Simulation summary

Sc2PbH2 (P63/mmc, No. 194)
functional: DFT-r2SCAN
D_calc: 6.52 g/cm³
energy relative to the most stable decomposition products: 1 meV atom⁻¹
cohesive energy per atom: 3.77 eV per atom
Fermi-level density of states: 0.25 per eV per atom

ZnSiO3 (Cc, No. 9), NM calculation
functional: DFT-r2SCAN
D_calc: 3.53 g/cm³
cohesive energy per atom: 5.32 eV per atom
measured: ZnSiO3 (ilmenite, R-3): density = 5.253 g/cm³ (X-ray density, powder X-ray diffraction)

CaC2-III (C2/m)
functional: DFT-r2SCAN
D_calc: 2.20 g/cm³
cohesive energy per atom: 5.91 eV per atom
measured: density = 2.17 g/cm³ (III, X-ray density)

Ta8NiSe (P4/nmm, No. 129)
functional: r2SCAN+rVV10
D_calc: 15.08 g/cm³
energy relative to the most stable decomposition products: 51 meV atom⁻¹
cohesive energy per atom: 7.63 eV per atom
Fermi-level density of states: 0.87 per eV per atom